Simulation summary

[DFT-PBE] hexagonal Mg2Ni: unit-cell volume = 309.4 Å³, number of atoms in the cell = 18
[DFT-r2SCAN] Li3P2Y (P-3m1): cell volume (6 atoms) = 96.23 Å³, volume per atom = 16.04 Å³
[DFT-PBEsol] CaMgO2 (R-3m): volume of the conventional unit cell (hexagonal axes) = 137.1 Å³, number of formula units Z = 3
[DFT-r2SCAN] NiPdAl3 (P3m1): volume of the unit cell = 73.65 Å³, number of atoms in the cell = 5, volume per atom = 14.73 Å³
[DFT-PBEsol] Al3As2N (Imm2): conventional cell volume (12 atoms) = 213.2 Å³, volume per atom = 17.76 Å³
[DFT-HSE06] Pb3PdSr (Fmm2): unit cell volume = 584.4 Å³, number of formula units Z = 4
[BEEF-vdW] wurtzite magnesium oxide: cell volume V = 48.98 Å³, number of formula units Z = 2
[DFT-PBEsol] K2LiNaSSe (Pmm2): volume of the conventional unit cell (6 atoms) = 148.8 Å³
[EAM (force field)] Au2Pt3 (P-3m1): unit cell volume = 79.38 Å³, number of atoms in the cell = 5, volume per atom = 15.88 Å³
[r2SCAN+rVV10] C4H12BrP (P63mc): cell volume (36 atoms) = 406.1 Å³
[SevenNet-l3i5 (machine-learned potential)] AlO6Pb2Ta (Pmm2): volume of the unit cell (10 atoms) = 125.9 Å³
[PET-OMAD-S+D3(BJ) (machine-learned potential)] Al2InN3 (R3): unit cell volume (hexagonal axes, 36 atoms) = 425.4 Å³
[DFT-r2SCAN] As6MgPt (R-3): volume of the unit cell (hexagonal axes) = 506.9 Å³, number of atoms in the cell = 24
[r2SCAN+rVV10] ferric hydroxide (Fe(OH)3) (P6_3): conventional cell volume (Z = 2) = 102.9 Å³
[SevenNet-l3i5 (machine-learned potential)] CGe7 (Cm): unit cell volume (16 atoms) = 329.4 Å³
[PET-MAD-S 1.6 (machine-learned potential)] Cs2AuCl (Cmcm): cell volume = 666.4 Å³, number of atoms in the cell = 16
[DFT-PBEsol] SrMoF6 (R-3m): cell volume (hexagonal axes) = 323.2 Å³, number of formula units Z = 3
[DFT-r2SCAN] SrCaIrGaO6 (Cm): unit cell volume = 234.3 Å³, number of formula units Z = 2, volume per atom = 11.72 Å³
[DFT-r2SCAN] ScPb (Pnma): cell volume (8 atoms) = 201.9 Å³
[HSEsol] ZnCdTi4O10 (Amm2): unit cell volume (32 atoms) = 432.7 Å³
[r2SCAN+rVV10] AlCu2InTe4 (I-4): unit cell volume = 454.9 Å³, number of atoms in the cell = 16, volume per atom = 28.43 Å³
[DFT-r2SCAN] Ba2F9Mg2Rb (R3m): unit cell volume (hexagonal axes, Z = 3) = 603.1 Å³
[DFT-r2SCAN] AlIr4ZnZr2 (I4/mmm): cell volume (16 atoms) = 250.6 Å³
[DFT-r2SCAN] AgZn (Cm): volume of the conventional unit cell = 186.7 Å³, number of atoms in the cell = 12, volume per atom = 15.56 Å³